First-principles data

crystal, space group, case, method, smallest principal hole effective mass (HSE06) [m_0], assured HSE06 hole DOS effective mass [m_0], p-type Fermi surface complexity factor calculated with the HSE06 hybrid functional, assured hole complexity factor calculated with the HSE06 hybrid functional, smallest HSE06-calculated vertical energy distance from the hole band to the next band near the VB edge [eV]
GeS₂, "C2/c, #15", carriers: holes, HSE06, 0.79, 3.05, 4.1, 4.1, 0.00